DFT results

We ran r2SCAN on La3Ga2Ge3 in Cmcm, No. 63 and found that its free-carrier plasma energy without interband screening is 2.83 eV, its smallest eigenvalue of the unscreened plasma frequency tensor is 2.60 eV, its energy of the lowest plasmon mode is 13.67 eV, its percentage of solar radiation absorbed by an opaque slab is 48 %, its VLT (10 nm film) is 23 % and its hyperbolic window width is 0.00 eV.